Computed values

[r²SCAN] Ir2Pd3 [R-3m, no. 166], Mössbauer signal from 193Ir nuclei: δIS (Ir, rel. to Ir metal) = 0.12 mm/s
[r2SCAN+U] CoMoO3(SeO3)·H2O [P-1]: root-mean-square displacement of Co along one axis at 0 K = 0.044 Å, root-mean-square displacement of Mo along one axis at 0 K = 0.033 Å, root-mean-square displacement of H along one axis at 0 K = 0.137 Å, root-mean-square displacement of Se along one axis at 0 K = 0.039 Å, root-mean-square displacement of O along one axis at 0 K = 0.063 Å
[BEEF-vdW] CdSnBi2 [I-42d]: mean density of states in a window of roughly ±0.4 eV centred on EF = 0.171 states/eV per atom
[r²SCAN] NdMgSi2 [I4_1/amd, no. 141]: DOS(EF) = 0.24 per eV per atom
[r²SCAN] Ag2WTe4 [I-42m, no. 121]: density = 6.55 g/cc, cohesive energy = 3.28 eV per atom
[r²SCAN] Li3ScNp2Se6 [C2/m, no. 12]: magnitude of the spin contribution to the neptunium magnetic moment in the presence of SOC = 3.57 μB, net spin moment with SOC = 7.76 μB per formula unit
[perturbation theory (r2SCAN)] In2SiTe [I-42d, no. 122], temperature: 300, bands: hse06, carriers: electrons, doping: 19: high-frequency dielectric constant ε∞ used in the AMSET calculation = 11.8
[DFT-LDA] Sc2Cd [Cmcm, no. 63] (remark: doubtful: it includes the strain energy of another functional's geometry): E_form = -0.21 eV per atom
[r2SCAN+rVV10] MnSn2S3 [Pnma]: magnetization M = 0.00 μB/atom
[r²SCAN] Rb2CdNp3O12 [C2/c, no. 15]: electron effective mass along the c axis = 38 m_0
[r2SCAN+rVV10 shifted to the HSE06 gap] Na3La2PrTe6 [C2/m, no. 12]: refractive index at 589 nm normal to the ab plane = 2.80, index of refraction along b at a wavelength of 589 nm = 3.03, index of refraction for a-polarized light (589 nm) = 3.03
[r2SCAN+rVV10] C6H12N2PdS4 [P-1, no. 2]: theoretical min. direct gap = 2.571 eV